Computed values

- RbLiS (P4/nmm): r²SCAN field gradient Vzz (Rb) 1.05 ×10²¹ V/m², field gradient's asymmetry (Rb) 0.00, quadrupole coupling size (Rb) 3.40 MHz, highest NQR line (Rb) 1.70 MHz, field gradient Vzz (Li) 0.097 ×10²¹ V/m², field gradient's asymmetry (Li) 0.00
- orthorhombic PdVTe5 (Cmcm): r2SCAN+rVV10 states at Fermi level with spin-orbit coupling 0.37 per eV per atom